Computed values

Calculations on the Mg_{Ga} defect in chalcopyrite silver gallium sulfide (under the most favorable growth conditions for the defect) with r²SCAN with HSE06 band edges (remark: further charges may be stable) yield an E_form (E_F at midgap) of 0.19 eV. With r²SCAN with HSE06 band edges, we obtain for the La_{Sr} defect in BaMgO8Si2Sr2 (P-3m1) (under the most favorable growth conditions for the defect) (remark: further charges may be stable) an E_form (E_F at midgap) of -0.60 eV. With r²SCAN with HSE06 band edges, we obtain for the Va_{Ca} defect in CaHNaO4Si (P21) (under the most favorable growth conditions for the defect) an E_form (E_F at midgap) of 1.62 eV. With r²SCAN with HSE06 band edges, we obtain for the Si_{Zn} defect in wurtz-kesterite Ag2S4SiZn (under the most favorable growth conditions for the defect) (remark: further charges may be stable) an E_form (E_F at midgap) of 2.03 eV. With r²SCAN with HSE06 band edges, we obtain for the Cl_{O} defect in SrAl4O7 (strontium dialuminate) (C2/c) (at (0, 0.47, 0.25), Wyckoff 4e, for the growth condition that minimizes the defect's E_f) (remark: further charges may be stable) an E_form (E_F at midgap) of 1.41 eV. Calculations on the N_{O} defect in Sn2O3 (tin sesquioxide) (R-3) (under the most favorable growth conditions for the defect) with r²SCAN+rVV10 with HSE06 band edges yield an E_form (E_F at midgap) of 1.43 eV. With r²SCAN with HSE06 band edges, we obtain for the Si_{Ge} defect in 4H-germanium (at (0, 0, 0.09), Wyckoff 4e, for the growth condition that minimizes the defect's E_f) an E_form (E_F at midgap) of 0.04 eV. Calculations on the Al_{Si} defect in Cu2MgSe3SiTe (Cm) (under the most favorable growth conditions for the defect) with r²SCAN with HSE06 band edges yield an E_form (E_F at midgap) of 0.10 eV. Calculations on the H_{i} defect in BeHgS2 (Pna21) (under the most favorable growth conditions for the defect) with r²SCAN with HSE06 band edges (remark: further charges may be stable) yield an E_form (E_F at midgap) of 1.24 eV. Calculations on the Si_{Ge} defect in Cd2GeP4Si (I-4) (under the most favorable growth conditions for the defect) with r²SCAN with HSE06 band edges yield an E_form (E_F at midgap) of 0.01 eV. With r²SCAN with HSE06 band edges, we obtain for the Pb_{Bi} defect in Bi2In4S9 (P-3c1) (under the most favorable growth conditions for the defect) an E_form (E_F at midgap) of 0.34 eV. With r²SCAN+rVV10 with HSE06 band edges, we obtain for the N_{Te} defect in SeTe2Zn3 (Cc) (Wyckoff 4a (0.39, 0.25, 0.64), at the chemical potential limit that most favors the defect) an E_form (E_F at midgap) of 1.60 eV. With r²SCAN+rVV10 with HSE06 band edges, we obtain for the Va_{Se} defect in tetradymite-type Sb2SeTe2 (under the most favorable growth conditions for the defect) an E_form (E_F at midgap) of 1.18 eV. With r²SCAN+rVV10 with HSE06 band edges, we obtain for the W_{Sb} defect in Ag3S2SbSe2 (C2) (under the most favorable growth conditions for the defect) (remark: further charges may be stable) an E_form (E_F at midgap) of 1.11 eV. With r²SCAN with HSE06 band edges, we obtain for the Va_{Sr} defect in CaSnSr (Pnma) (under the most favorable growth conditions for the defect) an E_form (E_F at midgap) of 1.53 eV. Calculations on the Va_{Ca} defect in Al2Ca2O9Sn2 (Pbcn) (under the most favorable growth conditions for the defect) with r²SCAN with HSE06 band edges yield an E_form (E_F at midgap) of 3.02 eV. Calculations on the Zn_{Ga} defect in F5GaIn2 (C2/c) (under the most favorable growth conditions for the defect) with r²SCAN+rVV10 with HSE06 band edges (remark: further charges may be stable) yield an E_form (E_F at midgap) of 0.44 eV. With r²SCAN with HSE06 band edges, we obtain for Al on Si's site in tetragonal SiS2 (I-42d) (in the growth that favours it most) (remark: further charges may be stable) an E_form (E_F at midgap) of 0.02 eV. With r²SCAN with HSE06 band edges, we obtain for the Va_{O} defect in Y2WO6 (yttrium oxytungstate) (P212121) (Wyckoff 4a (0.08, 0.84, 0.03), at the chemical potential limit that most favors the defect) (remark: further charges may be stable) an E_form (E_F at midgap) of -0.31 eV. Calculations on the P_{Si} defect in hafnon (hafnium silicate) (under the most favorable growth conditions for the defect) with r²SCAN with HSE06 band edges (remark: further charges may be stable) yield an E_form (E_F at midgap) of -0.27 eV. With r²SCAN with HSE06 band edges, we obtain for Er on Zr's site in Hf7ZrO16 (P1) (in the growth that favours it most) an E_form (E_F at midgap) of -0.52 eV. Calculations on the K_{Ba} defect in Ba2N2Zn (I4/mmm) (under the most favorable growth conditions for the defect) with r²SCAN with HSE06 band edges (remark: further charges may be stable) yield an E_form (E_F at midgap) of 1.58 eV. Calculations on the H_{i} defect in Ruddlesden–Popper O7Sr3Ti2 (I4/mmm) (under the most favorable growth conditions for the defect) with r²SCAN with HSE06 band edges yield an E_form (E_F at midgap) of 0.18 eV. Calculations on the Va_{I} defect in Ac3IS8Si2 (C2/c) (under the most favorable growth conditions for the defect) with r²SCAN+rVV10 with HSE06 band edges yield an E_form (E_F at midgap) of 0.63 eV.